DFT results

1. ScB7N8 [Imm2]: PBE+D3(BJ) unit-cell volume (Z = 2) 308.4 Å³
2. ZnMoO4 [P2/c]: r2SCAN+D4 cell volume V 129.6 Å³, number of atoms in the cell 12, volume per atom 10.80 Å³